Calculated properties

| formula | symmetry | theory | result |
|---|---|---|---|
| CaLaCuAl | F-43m | r²SCAN | interband imaginary permittivity ε″ at 0.5 eV 36; interband imaginary permittivity ε″ at 0.75 eV 32; interband imaginary permittivity ε″ at 1 eV 24; interband imaginary permittivity ε″ at 1.25 eV 17; interband imaginary permittivity ε″ at 1.5 eV 15; interband imaginary permittivity ε″ at 2 eV 21 |
| Mg2Pt3In | Cmmm | r²SCAN | interband imaginary permittivity ε″ at 3 eV 11; interband imaginary permittivity ε″ at 5 eV 6.2 |
| La4Ni3Ga | Pmm2 | r²SCAN | interband imaginary permittivity ε″ at 3 eV 11; interband imaginary permittivity ε″ at 5 eV 5.5 |
| AgICl | C2/m | r2SCAN+rVV10 | interband imaginary permittivity ε″ at 0.5 eV 20; interband imaginary permittivity ε″ at 0.75 eV 22; interband imaginary permittivity ε″ at 1 eV 15; interband imaginary permittivity ε″ at 1.25 eV 19; interband imaginary permittivity ε″ at 1.5 eV 21; interband imaginary permittivity ε″ at 2 eV 2.9 |
| La4As2TeSe | P2/m | r2SCAN+rVV10 | interband imaginary permittivity ε″ at 3 eV 5.0; interband imaginary permittivity ε″ at 5 eV 8.1 |
| La2Ir3PdSb4 | P-4m2 | r²SCAN | interband imaginary permittivity ε″ at 0.5 eV 63; interband imaginary permittivity ε″ at 0.75 eV 34; interband imaginary permittivity ε″ at 1 eV 22; interband imaginary permittivity ε″ at 1.25 eV 18; interband imaginary permittivity ε″ at 1.5 eV 14; interband imaginary permittivity ε″ at 2 eV 11 |
| Ba2Ag4ZnIn3 | P-4m2 | r²SCAN | interband imaginary permittivity ε″ at 3 eV 4.8; interband imaginary permittivity ε″ at 5 eV 4.8 |
| Y3Pt7Si4 | C2/m | r²SCAN | interband imaginary permittivity ε″ at 0.5 eV 44; interband imaginary permittivity ε″ at 0.75 eV 46; interband imaginary permittivity ε″ at 1 eV 36; interband imaginary permittivity ε″ at 1.25 eV 27; interband imaginary permittivity ε″ at 1.5 eV 19; interband imaginary permittivity ε″ at 2 eV 15 |
| AuInSn | Pnma | r²SCAN | interband imaginary permittivity ε″ at 3 eV 13; interband imaginary permittivity ε″ at 5 eV 3.7 |
| MgCu2Si2 | I4/mmm | r²SCAN | interband imaginary permittivity ε″ at 3 eV 14; interband imaginary permittivity ε″ at 5 eV 7.5 |
| Pt2Sn3 | P63/mmc | r²SCAN | interband imaginary permittivity ε″ at 0.5 eV 43; interband imaginary permittivity ε″ at 0.75 eV 40; interband imaginary permittivity ε″ at 1 eV 28; interband imaginary permittivity ε″ at 1.25 eV 25; interband imaginary permittivity ε″ at 1.5 eV 25; interband imaginary permittivity ε″ at 2 eV 22 |
| Y2AgGa | Amm2 | r²SCAN | interband imaginary permittivity ε″ at 0.5 eV 44; interband imaginary permittivity ε″ at 0.75 eV 41; interband imaginary permittivity ε″ at 1 eV 34; interband imaginary permittivity ε″ at 1.25 eV 33; interband imaginary permittivity ε″ at 1.5 eV 21; interband imaginary permittivity ε″ at 2 eV 14 |
| Au2InBi | R-3m | r²SCAN | interband imaginary permittivity ε″ at 3 eV 7.2; interband imaginary permittivity ε″ at 5 eV 3.6 |
| Zr6C5 | C2/m | r²SCAN | interband imaginary permittivity ε″ at 3 eV 11; interband imaginary permittivity ε″ at 5 eV 9.5 |
| InNbS2 | P-6m2 | r²SCAN | interband imaginary permittivity ε″ at 0.5 eV 20; interband imaginary permittivity ε″ at 0.75 eV 23; interband imaginary permittivity ε″ at 1 eV 19; interband imaginary permittivity ε″ at 1.25 eV 16; interband imaginary permittivity ε″ at 1.5 eV 9.5; interband imaginary permittivity ε″ at 2 eV 9.4 |
| ZrMo | Imma | r²SCAN | interband imaginary permittivity ε″ at 3 eV 22; interband imaginary permittivity ε″ at 5 eV 12 |